Q: What does r2SCANh give for VSbO5 (space group Cc, #9)?
A: The net magnetic moment is 0.00 μB/formula unit.

Q: What does r²SCAN give for TcRu3 (space group Pmma)?
A: The net moment per formula unit is 0.00 μB.

Task: estimate the r²SCAN result for BaMnGa3 (space group Pm-3m, #221).
Answer: total spin moment 0.00 μB per formula unit

Q: What does rMS-RPBEl give for MnTaSe3 (space group P21/m, #11)?
A: The total moment μ_tot is 0.00 μB per formula unit.